At the r2SCAN+rVV10 level, hexagonal Ge2Sb2Te5 (P-3m1) shows a Ge phonon band center of 119 cm-1, a Sb phonon band center of 89 cm-1 and a Te phonon band center of 92 cm-1.
At the r²SCAN level, Cr4SnSe8 (F-43m, #216) shows a centroid of the phonon DOS of 168 cm-1, a Debye temperature from the first moment of the phonon density of states of 323 K, a maximum phonon gap width Δω_max of 14 cm-1, a zero-point energy of 31.3 meV atom⁻¹ and a constant-volume specific heat capacity at 298 K of 0.318 J g⁻¹ K⁻¹.
According to r²SCAN, KLaPdO3 (C2/m) has a K phonon band center of 135 cm-1, a La phonon band center of 135 cm-1, a Pd phonon band center of 189 cm-1 and an O phonon band center of 360 cm-1.
According to r2SCAN+rVV10, C10H6Cl6N2Zn (P-4b2, #117) has a Zn phonon band center of 138 cm-1, a C phonon band center of 852 cm-1, a N phonon band center of 735 cm-1, a H phonon band center of 1670 cm-1 and a Cl phonon band center of 192 cm-1.
At the r2SCAN+rVV10 level, GdTe (Fm-3m) shows a Gd phonon band center of 84 cm-1 and a Te phonon band center of 117 cm-1.
According to r²SCAN, DyCo3B2 (P6/mmm, #191) has a Dy phonon band center of 119 cm-1, a Co phonon band center of 238 cm-1 and a B phonon band center of 509 cm-1.
At the r²SCAN level, Bi2O3 (P-421c) shows a Bi phonon band center of 107 cm-1 and an O phonon band center of 351 cm-1.
At the r²SCAN level, CdZn4Se4S (Imm2, #44) shows a Cd phonon band center of 102 cm-1, a Zn phonon band center of 145 cm-1, a Se phonon band center of 160 cm-1 and a S phonon band center of 262 cm-1.
According to r2SCAN+U, Mg4NiO5 (C2/m, #12) has a Mg phonon band center of 351 cm-1, a Ni phonon band center of 230 cm-1 and an O phonon band center of 447 cm-1.
According to r²SCAN, Ba7Sc(BO3)6 (R-3) has a Ba phonon band center of 91 cm-1, a Sc phonon band center of 256 cm-1, a B phonon band center of 854 cm-1 and an O phonon band center of 423 cm-1.
At the r²SCAN level, Lu2Zr2O7 (C2/m) shows a Lu phonon band center of 134 cm-1, a Zr phonon band center of 251 cm-1 and an O phonon band center of 410 cm-1.
At the r²SCAN level, Ga4SiO8 (C2/m) shows a Ga phonon band center of 253 cm-1, a Si phonon band center of 455 cm-1 and an O phonon band center of 513 cm-1.
According to r²SCAN, Ba3CrO6 (Cmc2_1, #36) has a Ba phonon band center of 100 cm-1, a Cr phonon band center of 434 cm-1 and an O phonon band center of 374 cm-1.
According to r²SCAN, CuAl2Si2O7F2 (Pnma, #62) has a Cu phonon band center of 219 cm-1, an Al phonon band center of 444 cm-1, a Si phonon band center of 594 cm-1, an O phonon band center of 547 cm-1 and a F phonon band center of 369 cm-1.
At the r2SCAN+rVV10 level, In4S3 (Pnnm) shows an In phonon band center of 98 cm-1 and a S phonon band center of 214 cm-1.
At the r2SCAN+rVV10 level, BaZnTiSe4 (P4/nbm, #125) shows a Ba phonon band center of 79 cm-1, a Zn phonon band center of 144 cm-1, a Ti phonon band center of 282 cm-1 and a Se phonon band center of 136 cm-1.